Computed values

## Cu₃S₂ (0001) (R-3m), slab: large
RPBE results
adsorption energy of H by RPBE: 0.58 eV

## VCaO₂ (10-14) (R-3m)
RPBE results
adsorption energy of H by RPBE: -0.21 eV

## Co₃Fe (1 1 1) (Pm-3m)
RPBE results
adsorption energy of H by RPBE: -0.52 eV
adsorption energy of N by RPBE: -0.44 eV
adsorption energy of H less that of N by RPBE: -0.078 eV

## Tm3Pd3Ga8 (Immm), (001) surface
RPBE results
adsorption energy of H by RPBE: -0.13 eV

## Rh₃S₈ (10-11) (R-3)
RPBE results
adsorption energy of H by RPBE: -0.35 eV
adsorption energy of O by RPBE: 1.38 eV
adsorption energy of H less that of O by RPBE: -1.72 eV

## GaMg₂Li (1 1 0) (Fm-3m)
RPBE results
adsorption energy of H by RPBE: -0.28 eV

## HfMn6Ge6 (P6/mmm), (0001) surface
RPBE results
adsorption energy of H by RPBE: 0.05 eV
adsorption energy of N by RPBE: -0.59 eV
adsorption energy of H less that of N by RPBE: 0.64 eV